| Formula | Space group | System | Functional | Remark | Result |
|---|---|---|---|---|---|
| hexagonal C (0001) on orthorhombic antiperovskite Ca₃AsN (110) | - | - | r²SCAN+rVV10 with HSE06 band edges | this method failed a lab check: a barrier's change between two metals on one substrate | barrier height Φ_Bn 1.57 eV; barrier height Φ_Bp 0.06 eV |
| triclinic C₁₆H₁₀ClCuN₅O | P1̄ | - | r²SCAN+rVV10 shifted to the HSE06 gap | - | calculated onset–gap separation (E_onset − E_gap) 0.25 eV; direct-transition absorption onset at α = 10 × 10⁴ cm⁻¹ 2.68 eV; α at 589 nm (direct transitions only) 0.00 per μm; photovoltaic efficiency limit of a 0.5 μm film from direct optical transitions 11.4 % |
| orthorhombic zirconium oxide ZrO₂ | Pnma | - | r2SCAN | - | electron effective mass m* 1.30 m₀ |
| tetragonal magnesium zinc vanadium oxide Mg₁₄ZnVO₁₆ | P4/mmm | - | r2SCAN | - | MFA critical temperature T_c 202 K; Weiss temperature -199 K; total magnon bandwidth W_mag 36 meV; spin-wave velocity v_sw (maximum) 23 km s⁻¹ |
| HfAgNiAl | P63mc | on the lattice of HfPdNiAl | PBEsol | - | calculated band gap E_g 0.00 eV |
| amorphous Ge37As30S33 | - | - | r²SCAN+rVV10 | a learned potential made the glass; its conductivities tend to be high | Cahill–Pohl κ_min at 300 K 0.46 W/mK; high-temperature k_min from the Cahill model 0.48 W/mK; longitudinal sound speed c_L 3.37 km s⁻¹; transverse speed of sound 1.92 km s⁻¹ |
| TbHf4N6 | Cmcm | - | r2SCAN | - | average volume per atom 12.4 Å^3/atom |
| monoclinic La₈AuSn₂ intermetallic | C2/m | - | r2SCAN | - | C44 22.3 GPa; C55 9.6 GPa; C66 18.9 GPa; C15 -5.0 GPa; C25 3.1 GPa; C35 -4.2 GPa |
| Ti6IrN4 | Cmcm | - | r2SCAN | - | unscreened Drude plasma frequency ħω_p 3.28 eV; minimum unscreened ħω_p over polarizations 2.66 eV; lowest bulk plasmon energy 11.95 eV; plasmonic quality factor −ε_1/ε_2 at 633 nm 0.05; solar absorptance of an opaque sample 41 %; daylight transmittance of a 10 nm film 24 % |
| tetragonal lanthanum nickel tin germanide La₂Ni₄Sn₃Ge | P4̄m2 | - | r2SCAN | - | L* 72; CIELAB red-green coordinate a* 3; b* 5; C* 6 |
| orthorhombic strontium yttrium scandium telluride SrYScTe₄ | Pnma | - | r²SCAN+rVV10 | - | bulk elastic modulus 47 GPa |
| orthorhombic calcium scandium plutonium oxide CaScPu₂O₈ | Pmmn | - | r2SCAN | - | E_above_hull 75 meV atom⁻¹; crystal binding energy relative to isolated atoms 6.08 eV atom⁻¹; ρ 7.00 g/cm^3; SOC-corrected formation energy -3.197 eV atom⁻¹ |
| tetragonal W₂MoAl intermetallic | P4₂/mmc | zinc dopant on an aluminum site (Zn(Al)), 1 out of 8 | PBEsol | - | energy of substitution 0.90 eV |
| Ag2CdSiSe3S | P1 | (101) surface | r2SCAN | perhaps lowered by a distortion | surface formation energy 0.37 J m⁻² |
| orthorhombic P2 S7 U1 | Fddd | - | r²SCAN+rVV10 | - | C44 14.0 GPa; C55 11.7 GPa; C66 10.3 GPa |
| orthorhombic Ba₂PtGa₃ intermetallic | Fmmm | - | r2SCAN | - | bare plasma frequency ω_pl 3.53 eV; rms band velocity at the Fermi level 4.84 ×10⁵ m/s; electrical resistivity times electron MFP 22.0 ×10⁻¹⁶ Ω m²; lowest Drude plasma frequency 1.61 eV; maximum plasma frequency 4.27 eV; ρλ product along the best axis 15.8 ×10⁻¹⁶ Ω m² |
| orthorhombic Ca₃Ir₂Zn₃ intermetallic | Pnma | - | r2SCAN | - | D(E_F) with spin-orbit interaction 0.42 per eV per atom; spin-orbit-corrected cohesive energy E_coh 3.36 eV atom⁻¹ |
| Cu (111) on top of ZnO (101̄0) (wurtzite structure) | - | - | r²SCAN+rVV10 | - | interface spacing 2.05 angstrom |
| orthorhombic Ca2 N3 P1 | Cmce | - | r2SCAN | - | mean net atomic charge of Ca from Bader analysis 1.50 e; mean net atomic charge of P from Bader analysis 3.51 e; mean net atomic charge of N from Bader analysis -2.17 e |
| rhombohedral BaCaMg₁₇ intermetallic | R3m | - | r2SCAN | - | ρ(300 K) 26.0 μΩ-cm |
| rhombohedral rubidium potassium thallium chloride RbK₃Tl₄Cl₈ | R3̄m | - | r²SCAN+rVV10 | - | mean net atomic charge of Rb from Bader analysis 0.84 e; mean net atomic charge of K from Bader analysis 0.85 e; mean net atomic charge of Tl from Bader analysis 0.73 e; mean net atomic charge of Cl from Bader analysis -0.79 e |
| tetragonal francium ytterbium chloride Fr₂YbCl₄ | I4/mmm | - | r²SCAN+rVV10 | - | average Bader volume of Fr 43.7 Å³; average Bader volume of Yb 15.6 Å³; average Bader volume of Cl 34.3 Å³ |
| Ca3In2Cl8 | C2/m | - | r²SCAN+rVV10 | - | hole effective mass m_h* at 9° from the (100) normal 1.6 m₀; effective hole mass along a direction tilted 9° from the c axis 3.0 m₀; effective mass of holes in the b direction 9.0 m₀ |
| hexagonal Si₃N₄ (112̄0)/tetragonal MgF₂ (110) interface | - | - | r²SCAN+rVV10 with HSE06 band edges | - | valence band step from MgF₂ to Si₃N₄ 2.14 eV; conduction band step from MgF₂ to Si₃N₄ -1.70 eV |
| a-Ge₀.₄₃Te₀.₃Si₀.₂₇ | - | - | r²SCAN with HSE06's shift | a learned potential made the glass; this method failed a lab check: Tauc gap, between like materials | calculated E_Tauc 0.619 eV |
| tetragonal scandium hafnium gold nitride Sc₂HfAuN | P4/mmm | - | r2SCAN | - | occupation n_2p per N atom 4.2; nitrogen 2p band centre (filled states only, Fermi level at zero) -4.62 eV |
| monoclinic B2 Gd1 Li3 O6 | P2₁/c | T = 300 K | r2SCAN | - | 50% thermal conductivity accumulation frequency 50 cm-1; 90% thermal conductivity accumulation frequency 118 cm-1 |
| rock-salt KH | - | Schottky pair of positive- and negative-ion vacancies | r2SCAN | - | formation energy at infinite separation (fully ionized defects) 1.90 eV |
| BaSrCuGe3 | Fmmm | - | r2SCAN | - | Ba 5d PDOS at E_F (states/eV/Ba atom) 0.30; Sr 4d PDOS at E_F (states/eV/Sr atom) 0.14; Cu 3d PDOS at E_F (states/eV/Cu atom) 0.028; Ge 4s PDOS at E_F (states/eV/Ge atom) 0.005; Ge 4p PDOS at E_F (states/eV/Ge atom) 0.16 |
| monoclinic As1 Cu3 Se2 Te2 | C2 | under uniaxial strain of +1% in the [001] direction | LDA | - | N(E) within ~0.2 eV of E_F 0.407 states/eV per atom |
| cubic ordered Mg₀.₂₅Zn₀.₇₅Se | P4̄3m | - | r2SCAN | - | electric field gradient asymmetry η at the selenium nucleus 0.00 |
| orthorhombic dysprosium cobalt silicide DyCoSi₂ | Cmcm | - | r2SCAN | - | shear modulus of elasticity 66.3 GPa; tensile modulus 171 GPa; Poisson's ratio ν 0.29; ρ 7.21 g/cm^3; bulk modulus of elasticity 134 GPa; universal anisotropy 0.19 |